Simulation summary

GGA-PBE gives Hg3SeTe2 [P3m1] a ρ_calc of 7.438 g/cm^3, a mean distance to the closest neighbouring atom of 2.796 angstrom, an a-axis lattice constant of 4.621 angstrom, a c-axis length of 11.30 angstrom and an avg. NN distance at the Hg site (4 neighbors) of 2.829 angstrom. r²SCAN predicts that K5Au4Se8Cl [P4/m] has a magnetization M of 0.00 μ_B/atom. vdW-DF3-opt2 gives NO3Cl [P2_1, No. 4] a heat of formation of -0.23 eV atom⁻¹. LDA predicts that rhombohedral NaN3 (remark: without LO-TO splitting) has a top zone-centre optical mode of 2302 cm^-1. GGA-PBE predicts that DyMoB3 [P2_1/m, No. 11] has a ρ_calc of 8.38 g/cm^3, an E_compound − E_competing phases of -46 meV/atom and a density of states at the Fermi level of 0.24 per eV per atom. r2SCAN, for the best-conducting or the mean polarisation predicts that Li4AgH3 [P3m1, No. 156] has a photon energy at which the imaginary part of the interband dielectric function reaches 1 (highest-conductivity polarization or polarization average) of 0.50 eV and a lowest plasmon resonance energy (max-conductivity or avg. polarization) of 2.72 eV. LDA predicts that VH2 [Fm-3m, No. 225] (with the lattice vectors of NbH2) has a density of states within about 0.2 eV of the Fermi energy of 0.631 states/eV per atom, an average v_F of 2.745 10⁵ m/s and a max. atomic spin moment m_s of 0.000 μ_B. r2SCAN+D3(BJ) gives a nanosheet of LiOH [P4/nmm, No. 129] (5 monolayers) an energy of cleavage of 0.47 J/m^2. r²SCAN predicts that ReMn6Ir6 [Immm, No. 71] has a ρ_calc of 15.43 g/cm^3, an E_compound − E_competing phases of 46 meV/atom, a crystal binding energy relative to isolated atoms of 5.76 eV atom⁻¹ and a density of states at the Fermi level of 0.59 per eV per atom. r²SCAN gives K2AuBr4 [P4/mmm, No. 123] a maximum local magnetic moment of 0.33 μ_B, a μ_0M_s of 0.00 T and an energy of the lowest non-ferromagnetic order relative to the ferromagnetic state of -63 meV per magnetic atom. PW91+SOC predicts that body-centered cubic Mo (under an applied pressure of 2.5 GPa) has a density of states within about 0.2 eV of the Fermi energy of 0.622 states/eV per atom and an average v_F of 8.014 10⁵ m/s. r²SCAN predicts that Fe3InTe3 [C2/m, No. 12] has a ρ_calc of 6.69 g/cm^3, an E_compound − E_competing phases of 110 meV/atom, a crystal binding energy relative to isolated atoms of 3.43 eV atom⁻¹ and a density of states at the Fermi level of 0.28 per eV per atom. r2SCAN+rVV10 gives cubic perovskite CsYbF3 [Pm-3m, No. 221] a heat of formation of -3.64 eV atom⁻¹. GGA-PBEsol gives Li2Fe4S7 [P1, No. 1] a ρ_calc of 3.20 g/cm^3. r²SCAN predicts that Sr2CoO2Br2 [I4/mmm, No. 139] has a ρ_calc of 5.05 g/cm^3, an E_compound − E_competing phases of 8 meV/atom and a crystal binding energy relative to isolated atoms of 4.64 eV atom⁻¹. r2SCAN+D4 gives 2H-MoSeS a DOS effective mass of electrons m_de of 2.20 m_0, a closest approach in energy of the next band to the lowest conduction band in the vicinity of the CBM of 0.00 eV, a lightest principal electron mass of 0.63 m_0, a heaviest principal electron mass of 0.68 m_0, an energy of the next band above the CBM at the same k-point, relative to the CBM of 0.70 eV and a m*_DOS,h of 0.85 m_0.